DFT results

At the HSE06 level, barium tetragermanate-type BaSi4O9 (space group No. 150) shows a unit-cell volume (42 atoms) of 493.5 Å³. At the r2SCAN level, HfMoNiGa5 (space group Pmm2) shows a unit cell volume (8 atoms) of 122.2 Å³ and a volume per atom of 15.28 Å³. At the PET-MAD-S 1.6 (machine-learned potential) level, SrCd2N2 (space group P-3m1) shows a conventional cell volume of 82.78 Å³, a number of atoms in the cell of 5 and a volume per atom of 16.56 Å³. According to r2SCANh, Ba7HoCu16O16 (space group I-42m) has a unit cell volume (80 atoms) of 1280 Å³ and a volume per atom of 16.00 Å³. According to r2SCAN, Pb3SnSeTe3 (space group No. 160) has a volume of the conventional unit cell (hexagonal axes) of 790.0 Å³, a number of formula units Z of 3 and a volume per atom of 32.92 Å³. At the MACE-MPA-0 (machine-learned potential) level, LaLuTa2O8 (space group C2) shows a unit-cell volume (24 atoms) of 311.9 Å³. At the r2SCAN+U level, olivine MgFeSiO4 shows a unit cell volume (Z = 4) of 299.9 Å³. According to r2SCAN, CaMg2Pt2 (space group I4/mmm) has a unit cell volume (Z = 2) of 204.6 Å³.